Computed values

Y3Sc7Ir4 in C2/m by r2SCAN => n(Y 4d) per atom summed over filled states 2.0, occupied Y 4d band center relative to the Fermi level -2.00 eV, n(Sc 3d) per atom summed over filled states 1.8, occupied Sc 3d band center relative to the Fermi level -1.82 eV, n(Ir 5d) per atom summed over filled states 8.2, occupied Ir 5d band center relative to the Fermi level -2.82 eV